First-principles data

| compound | space group | system | theory | remark | result |
|---|---|---|---|---|---|
| PbB4O7 | Pmn21 | electrons | r2SCAN + SOC | - | Seebeck coefficient α for a doping density of 1e+18/cm³ at 600 K -572 μV K⁻¹; Seebeck coefficient α for a doping density of 1e+19/cm³ at 600 K -375 μV K⁻¹; Seebeck coefficient α for a doping density of 1e+20/cm³ at 600 K -188 μV K⁻¹; Seebeck coefficient α for a doping density of 1e+21/cm³ at 600 K -45 μV K⁻¹ |
| Sr2P2S6 | P2_1/c | valence-band holes | r2SCAN + SOC | - | Seebeck coefficient α for a doping density of 1e+18/cm³ at 600 K 732 μV K⁻¹; Seebeck coefficient α for a doping density of 1e+19/cm³ at 600 K 534 μV K⁻¹; Seebeck coefficient α for a doping density of 1e+20/cm³ at 600 K 336 μV K⁻¹; Seebeck coefficient α for a doping density of 1e+21/cm³ at 600 K 142 μV K⁻¹ |
| SrMg2Ga2N4 | Cm | valence-band holes | HSE06 + SOC | - | Seebeck coefficient α for a doping density of 1e+18/cm³ at 600 K 806 μV K⁻¹; Seebeck coefficient α for a doping density of 1e+19/cm³ at 600 K 607 μV K⁻¹; Seebeck coefficient α for a doping density of 1e+20/cm³ at 600 K 410 μV K⁻¹; Seebeck coefficient α for a doping density of 1e+21/cm³ at 600 K 216 μV K⁻¹ |
| Rb3SiF7 | P4/mbm | holes | r2SCAN + SOC | The holes are so heavy that they may hop rather than move in bands, which the calculation assumes | Seebeck coefficient α for a doping density of 1e+18/cm³ at 600 K 862 μV K⁻¹; Seebeck coefficient α for a doping density of 1e+19/cm³ at 600 K 664 μV K⁻¹; Seebeck coefficient α for a doping density of 1e+20/cm³ at 600 K 465 μV K⁻¹; Seebeck coefficient α for a doping density of 1e+21/cm³ at 600 K 265 μV K⁻¹ |
| Ag2SnSeS2 | Cmc2_1 | mobile electrons | HSE06 + SOC | - | Seebeck coefficient α for a doping density of 1e+18/cm³ at 600 K -342 μV K⁻¹; Seebeck coefficient α for a doping density of 1e+19/cm³ at 600 K -162 μV K⁻¹; Seebeck coefficient α for a doping density of 1e+20/cm³ at 600 K -53 μV K⁻¹ |
| Ba2AlH7 | C2/c | valence-band holes | HSE06 + SOC | - | Seebeck coefficient α for a doping density of 1e+18/cm³ at 600 K 723 μV K⁻¹; Seebeck coefficient α for a doping density of 1e+19/cm³ at 600 K 525 μV K⁻¹; Seebeck coefficient α for a doping density of 1e+20/cm³ at 600 K 328 μV K⁻¹; Seebeck coefficient α for a doping density of 1e+21/cm³ at 600 K 140 μV K⁻¹ |
| MgZnO2 | R-3m | valence-band holes | r2SCAN + SOC | - | Seebeck coefficient α for a doping density of 1e+18/cm³ at 600 K 867 μV K⁻¹; Seebeck coefficient α for a doping density of 1e+19/cm³ at 600 K 669 μV K⁻¹; Seebeck coefficient α for a doping density of 1e+20/cm³ at 600 K 472 μV K⁻¹; Seebeck coefficient α for a doping density of 1e+21/cm³ at 600 K 284 μV K⁻¹ |
| MgGaAlSe4 | I-4 | valence-band holes | HSE06 + SOC | - | Seebeck coefficient α for a doping density of 1e+18/cm³ at 600 K 681 μV K⁻¹; Seebeck coefficient α for a doping density of 1e+19/cm³ at 600 K 483 μV K⁻¹; Seebeck coefficient α for a doping density of 1e+20/cm³ at 600 K 291 μV K⁻¹; Seebeck coefficient α for a doping density of 1e+21/cm³ at 600 K 127 μV K⁻¹ |
| Sr3SnSe4 | Pmm2 | mobile electrons | r2SCAN + SOC | The undoped crystal's own electrons and holes change the coefficient by 10 μV/K or more up to 10¹⁸ per cm³ at 900 K, and the second set's often at heavier doping and lower temperature too. Those values hang on the gap, and on giving electrons and holes the same relaxation time. r2SCAN usually makes a gap too narrow. HSE06 gives these bands a gap of 0.98 eV | Seebeck coefficient α for a doping density of 1e+18/cm³ at 600 K -456 μV K⁻¹; Seebeck coefficient α for a doping density of 1e+19/cm³ at 600 K -259 μV K⁻¹; Seebeck coefficient α for a doping density of 1e+20/cm³ at 600 K -86 μV K⁻¹ |
| Sr3Ga2O6 | I4/mmm | electrons | r2SCAN + SOC | - | Seebeck coefficient α for a doping density of 1e+18/cm³ at 600 K -483 μV K⁻¹; Seebeck coefficient α for a doping density of 1e+19/cm³ at 600 K -289 μV K⁻¹; Seebeck coefficient α for a doping density of 1e+20/cm³ at 600 K -122 μV K⁻¹ |
| NbFeSb | F-43m | holes | r2SCAN + SOC | The undoped crystal's own electrons and holes change the coefficient by 10 μV/K or more up to 10¹⁸ per cm³ at 600 K and up to 10¹⁹ at 900 K, and the second set's often at heavier doping and lower temperature too. Those values, of which some even have their sign reversed, hang on the gap, and on giving electrons and holes the same relaxation time. HSE06 gives these bands a gap of 1.25 eV | Seebeck coefficient α for a doping density of 1e+18/cm³ at 600 K 692 μV K⁻¹; Seebeck coefficient α for a doping density of 1e+19/cm³ at 600 K 568 μV K⁻¹; Seebeck coefficient α for a doping density of 1e+20/cm³ at 600 K 371 μV K⁻¹; Seebeck coefficient α for a doping density of 1e+21/cm³ at 600 K 184 μV K⁻¹ |
| BaCa(O2)2 | P-1 | electrons | HSE06 + SOC | - | Seebeck coefficient α for a doping density of 1e+18/cm³ at 600 K -567 μV K⁻¹; Seebeck coefficient α for a doping density of 1e+19/cm³ at 600 K -370 μV K⁻¹; Seebeck coefficient α for a doping density of 1e+20/cm³ at 600 K -185 μV K⁻¹; Seebeck coefficient α for a doping density of 1e+21/cm³ at 600 K -67 μV K⁻¹ |
| Ge8Se7S | P-1 | valence-band holes | HSE06 + SOC | - | Seebeck coefficient α for a doping density of 1e+18/cm³ at 600 K 631 μV K⁻¹; Seebeck coefficient α for a doping density of 1e+19/cm³ at 600 K 434 μV K⁻¹; Seebeck coefficient α for a doping density of 1e+20/cm³ at 600 K 242 μV K⁻¹; Seebeck coefficient α for a doping density of 1e+21/cm³ at 600 K 84 μV K⁻¹ |
| rhombohedral C3S | - | valence-band holes | HSE06 + SOC | - | Seebeck coefficient α for a doping density of 1e+18/cm³ at 600 K 735 μV K⁻¹; Seebeck coefficient α for a doping density of 1e+19/cm³ at 600 K 536 μV K⁻¹; Seebeck coefficient α for a doping density of 1e+20/cm³ at 600 K 337 μV K⁻¹; Seebeck coefficient α for a doping density of 1e+21/cm³ at 600 K 131 μV K⁻¹ |
| Zn2SnSiAs4 | I-4 | mobile electrons | HSE06 + SOC | - | Seebeck coefficient α for a doping density of 1e+18/cm³ at 600 K -379 μV K⁻¹; Seebeck coefficient α for a doping density of 1e+19/cm³ at 600 K -227 μV K⁻¹; Seebeck coefficient α for a doping density of 1e+20/cm³ at 600 K -136 μV K⁻¹ |
| NaTbS2 | R-3m | mobile electrons | HSE06 | - | Seebeck coefficient α for a doping density of 1e+18/cm³ at 600 K -619 μV K⁻¹; Seebeck coefficient α for a doping density of 1e+19/cm³ at 600 K -421 μV K⁻¹; Seebeck coefficient α for a doping density of 1e+20/cm³ at 600 K -229 μV K⁻¹; Seebeck coefficient α for a doping density of 1e+21/cm³ at 600 K -80 μV K⁻¹ |
| Ba3SbBO3 | P6_3/mmc | valence-band holes | HSE06 + SOC | - | Seebeck coefficient α for a doping density of 1e+18/cm³ at 600 K 692 μV K⁻¹; Seebeck coefficient α for a doping density of 1e+19/cm³ at 600 K 494 μV K⁻¹; Seebeck coefficient α for a doping density of 1e+20/cm³ at 600 K 295 μV K⁻¹; Seebeck coefficient α for a doping density of 1e+21/cm³ at 600 K 94 μV K⁻¹ |
| zircon-type dysprosium orthoarsenate | - | valence-band holes | r2SCAN + SOC | - | Seebeck coefficient α for a doping density of 1e+18/cm³ at 600 K 840 μV K⁻¹; Seebeck coefficient α for a doping density of 1e+19/cm³ at 600 K 641 μV K⁻¹; Seebeck coefficient α for a doping density of 1e+20/cm³ at 600 K 443 μV K⁻¹; Seebeck coefficient α for a doping density of 1e+21/cm³ at 600 K 249 μV K⁻¹ |
| C6H4BaN2O5 | P-1 | mobile electrons | r2SCAN + SOC | The electrons are so heavy that they may hop rather than move in bands, which the calculation assumes | Seebeck coefficient α for a doping density of 1e+18/cm³ at 600 K -767 μV K⁻¹; Seebeck coefficient α for a doping density of 1e+19/cm³ at 600 K -569 μV K⁻¹; Seebeck coefficient α for a doping density of 1e+20/cm³ at 600 K -370 μV K⁻¹; Seebeck coefficient α for a doping density of 1e+21/cm³ at 600 K -172 μV K⁻¹ |
| Cu2MoSe4 | I-42m | mobile electrons | HSE06 + SOC | - | Seebeck coefficient α for a doping density of 1e+18/cm³ at 600 K -729 μV K⁻¹; Seebeck coefficient α for a doping density of 1e+19/cm³ at 600 K -531 μV K⁻¹; Seebeck coefficient α for a doping density of 1e+20/cm³ at 600 K -336 μV K⁻¹; Seebeck coefficient α for a doping density of 1e+21/cm³ at 600 K -160 μV K⁻¹ |
| BaLu2O4 | Fd-3m | electrons | r2SCAN + SOC | - | Seebeck coefficient α for a doping density of 1e+18/cm³ at 600 K -470 μV K⁻¹; Seebeck coefficient α for a doping density of 1e+19/cm³ at 600 K -276 μV K⁻¹; Seebeck coefficient α for a doping density of 1e+20/cm³ at 600 K -109 μV K⁻¹ |
| CaSn2O5 | Cmcm | valence-band holes | r2SCAN + SOC | - | Seebeck coefficient α for a doping density of 1e+18/cm³ at 600 K 799 μV K⁻¹; Seebeck coefficient α for a doping density of 1e+19/cm³ at 600 K 601 μV K⁻¹; Seebeck coefficient α for a doping density of 1e+20/cm³ at 600 K 402 μV K⁻¹; Seebeck coefficient α for a doping density of 1e+21/cm³ at 600 K 204 μV K⁻¹ |
| AgAlGeSe4 | I-4 | mobile electrons | HSE06 + SOC | - | Seebeck coefficient α for a doping density of 1e+18/cm³ at 600 K -545 μV K⁻¹; Seebeck coefficient α for a doping density of 1e+19/cm³ at 600 K -349 μV K⁻¹; Seebeck coefficient α for a doping density of 1e+20/cm³ at 600 K -174 μV K⁻¹; Seebeck coefficient α for a doping density of 1e+21/cm³ at 600 K -80 μV K⁻¹ |
| HoCuPb | P6_3mc | valence-band holes | r2SCAN + SOC | The undoped crystal's own electrons and holes change the coefficient by 10 μV/K or more up to 10²⁰ per cm³ at 300 K, up to 10²⁰ at 600 K and up to 10²¹ at 900 K, and the second set's often at heavier doping and lower temperature too. Those values, of which some even have their sign reversed, hang on the overlap, and on giving electrons and holes the same relaxation time. r2SCAN can close a real gap. In the DFT code and without spin-orbit coupling, HSE06 gives these bands no gap | Seebeck coefficient α for a doping density of 1e+18/cm³ at 600 K -27 μV K⁻¹; Seebeck coefficient α for a doping density of 1e+19/cm³ at 600 K -27 μV K⁻¹; Seebeck coefficient α for a doping density of 1e+20/cm³ at 600 K -26 μV K⁻¹; Seebeck coefficient α for a doping density of 1e+21/cm³ at 600 K 9 μV K⁻¹ |
| SrCaTi2O6 | Pmc2_1 | valence-band holes | r2SCAN + SOC | - | Seebeck coefficient α for a doping density of 1e+18/cm³ at 600 K 839 μV K⁻¹; Seebeck coefficient α for a doping density of 1e+19/cm³ at 600 K 640 μV K⁻¹; Seebeck coefficient α for a doping density of 1e+20/cm³ at 600 K 442 μV K⁻¹; Seebeck coefficient α for a doping density of 1e+21/cm³ at 600 K 247 μV K⁻¹ |
| caesium hexafluorohafnate | P-3m1 | valence-band holes | HSE06 + SOC | The holes are so heavy that they may hop rather than move in bands, which the calculation assumes | Seebeck coefficient α for a doping density of 1e+18/cm³ at 600 K 877 μV K⁻¹; Seebeck coefficient α for a doping density of 1e+19/cm³ at 600 K 679 μV K⁻¹; Seebeck coefficient α for a doping density of 1e+20/cm³ at 600 K 481 μV K⁻¹; Seebeck coefficient α for a doping density of 1e+21/cm³ at 600 K 286 μV K⁻¹ |
| ZnSiP | C2/m | holes | r2SCAN + SOC | The undoped crystal's own electrons and holes change the coefficient by 10 μV/K or more up to 10¹⁹ per cm³ at 300 K, up to 10²⁰ at 600 K and up to 10²⁰ at 900 K, and the second set's often at heavier doping and lower temperature too. Those values, of which some even have their sign reversed, hang on the overlap, and on giving electrons and holes the same relaxation time. r2SCAN can close a real gap. HSE06 gives these bands a gap of 0.37 eV | Seebeck coefficient α for a doping density of 1e+18/cm³ at 600 K -17 μV K⁻¹; Seebeck coefficient α for a doping density of 1e+19/cm³ at 600 K 18 μV K⁻¹; Seebeck coefficient α for a doping density of 1e+20/cm³ at 600 K 105 μV K⁻¹; Seebeck coefficient α for a doping density of 1e+21/cm³ at 600 K 52 μV K⁻¹ |
| LiBaAlF6 | P21/c | electrons | r2SCAN + SOC | - | Seebeck coefficient α for a doping density of 1e+18/cm³ at 600 K -513 μV K⁻¹; Seebeck coefficient α for a doping density of 1e+19/cm³ at 600 K -317 μV K⁻¹; Seebeck coefficient α for a doping density of 1e+20/cm³ at 600 K -139 μV K⁻¹ |
| Li2NiO3 | C2/m | mobile electrons | r2SCAN+U + SOC | - | Seebeck coefficient α for a doping density of 1e+18/cm³ at 600 K -765 μV K⁻¹; Seebeck coefficient α for a doping density of 1e+19/cm³ at 600 K -567 μV K⁻¹; Seebeck coefficient α for a doping density of 1e+20/cm³ at 600 K -372 μV K⁻¹; Seebeck coefficient α for a doping density of 1e+21/cm³ at 600 K -196 μV K⁻¹ |
| cubic vacancy-ordered double perovskite rubidium hexaiodostannate(IV) | - | valence-band holes | HSE06 + SOC | - | Seebeck coefficient α for a doping density of 1e+18/cm³ at 600 K 525 μV K⁻¹; Seebeck coefficient α for a doping density of 1e+19/cm³ at 600 K 437 μV K⁻¹; Seebeck coefficient α for a doping density of 1e+20/cm³ at 600 K 249 μV K⁻¹; Seebeck coefficient α for a doping density of 1e+21/cm³ at 600 K 107 μV K⁻¹ |
| BaLa2O4 | Fd-3m | electrons | HSE06 + SOC | - | Seebeck coefficient α for a doping density of 1e+18/cm³ at 600 K -500 μV K⁻¹; Seebeck coefficient α for a doping density of 1e+19/cm³ at 600 K -305 μV K⁻¹; Seebeck coefficient α for a doping density of 1e+20/cm³ at 600 K -138 μV K⁻¹; Seebeck coefficient α for a doping density of 1e+21/cm³ at 600 K -76 μV K⁻¹ |
| Cu2HgSnTe2Se2 | C2 | mobile electrons | HSE06 + SOC | - | Seebeck coefficient α for a doping density of 1e+18/cm³ at 600 K -240 μV K⁻¹; Seebeck coefficient α for a doping density of 1e+19/cm³ at 600 K -160 μV K⁻¹; Seebeck coefficient α for a doping density of 1e+20/cm³ at 600 K -90 μV K⁻¹ |